{"formula": "Ge2Th3", "sg": "P4/mbm", "xc": "DFT (r2SCAN)", "optical dielectric constant (real part, 633 nm)": -4.6, "imaginary permittivity ε″ at 633 nm": 26}
{"formula": "Ba2In6Ir", "sg": "P-3m1", "xc": "DFT (r2SCAN)", "optical dielectric constant (real part, 633 nm)": -7.3, "imaginary permittivity ε″ at 633 nm": 18}
{"formula": "Al5CoGd", "sg": "P4/mmm", "xc": "DFT (r2SCAN)", "optical dielectric constant (real part, 633 nm)": 5.7, "imaginary permittivity ε″ at 633 nm": 18}
{"formula": "AuNiY2", "sg": "Amm2", "xc": "DFT (r2SCAN)", "optical dielectric constant (real part, 633 nm)": -4.0, "imaginary permittivity ε″ at 633 nm": 17}
{"formula": "FeAl3", "sg": "Cmcm", "xc": "DFT (r2SCAN)", "optical dielectric constant (real part, 633 nm)": 12, "imaginary permittivity ε″ at 633 nm": 11}
{"formula": "CoIrVW", "sg": "Pmmm", "xc": "DFT (r2SCAN)", "optical dielectric constant (real part, 633 nm)": 1.8, "imaginary permittivity ε″ at 633 nm": 39}
{"formula": "Bi2RhSr", "sg": "Immm", "xc": "r²SCAN+rVV10", "optical dielectric constant (real part, 633 nm)": 1.8, "imaginary permittivity ε″ at 633 nm": 15}
{"formula": "BaGaPd2", "sg": "P63/mmc", "xc": "DFT (r2SCAN)", "optical dielectric constant (real part, 633 nm)": -3.5, "imaginary permittivity ε″ at 633 nm": 8.6}
{"formula": "Ti4InC3", "sg": "P63/mmc", "xc": "DFT (r2SCAN)", "optical dielectric constant (real part, 633 nm)": 4.8, "imaginary permittivity ε″ at 633 nm": 23}
{"formula": "oP10-B4Fe", "xc": "DFT (r2SCAN)", "optical dielectric constant (real part, 633 nm)": 10, "imaginary permittivity ε″ at 633 nm": 5.3}
{"formula": "Ba4Bi3InO12", "sg": "Im-3m", "xc": "DFT (r2SCAN)", "optical dielectric constant (real part, 633 nm)": 2.6, "imaginary permittivity ε″ at 633 nm": 0.32}
{"formula": "CuGa8In2", "sg": "P4/mmm", "xc": "DFT (r2SCAN)", "optical dielectric constant (real part, 633 nm)": -39, "imaginary permittivity ε″ at 633 nm": 23}
{"formula": "TiAu4Zn", "sg": "C2/m", "xc": "DFT (r2SCAN)", "optical dielectric constant (real part, 633 nm)": 3.9, "imaginary permittivity ε″ at 633 nm": 24}
{"formula": "Ga3Zn13", "sg": "Amm2", "xc": "DFT (r2SCAN)", "optical dielectric constant (real part, 633 nm)": 2.0, "imaginary permittivity ε″ at 633 nm": 20}
{"formula": "La2P3Rh4Zn", "sg": "P-4m2", "xc": "DFT (r2SCAN)", "optical dielectric constant (real part, 633 nm)": 2.9, "imaginary permittivity ε″ at 633 nm": 18}
{"formula": "In6Ir4La", "sg": "I-42m", "xc": "DFT (r2SCAN)", "optical dielectric constant (real part, 633 nm)": 2.7, "imaginary permittivity ε″ at 633 nm": 15}
{"formula": "Pd4Zn3Si", "sg": "I4/mmm", "xc": "DFT (r2SCAN)", "optical dielectric constant (real part, 633 nm)": -7.9, "imaginary permittivity ε″ at 633 nm": 5.4}
{"formula": "Ge3Pt4ScSr2", "sg": "P-4m2", "xc": "DFT (r2SCAN)", "optical dielectric constant (real part, 633 nm)": -2.0, "imaginary permittivity ε″ at 633 nm": 9.7}
{"formula": "AgGd2Hg", "sg": "Fm-3m", "xc": "DFT (r2SCAN)", "optical dielectric constant (real part, 633 nm)": 0.11, "imaginary permittivity ε″ at 633 nm": 13}
{"formula": "Rh2ZnAl", "sg": "Pmma", "xc": "DFT (r2SCAN)", "optical dielectric constant (real part, 633 nm)": -0.55, "imaginary permittivity ε″ at 633 nm": 16}
{"formula": "GeRu2V2", "sg": "R-3m", "xc": "DFT (r2SCAN)", "optical dielectric constant (real part, 633 nm)": 18, "imaginary permittivity ε″ at 633 nm": 32}
{"formula": "B3V", "sg": "R-3m", "xc": "DFT (r2SCAN)", "optical dielectric constant (real part, 633 nm)": -3.7, "imaginary permittivity ε″ at 633 nm": 15}
{"formula": "Ni9InSi2", "sg": "P4/mmm", "xc": "DFT (r2SCAN)", "optical dielectric constant (real part, 633 nm)": -14, "imaginary permittivity ε″ at 633 nm": 25}
{"formula": "Sc6Se5Si", "sg": "C2/m", "xc": "DFT (r2SCAN)", "optical dielectric constant (real part, 633 nm)": 3.0, "imaginary permittivity ε″ at 633 nm": 4.3}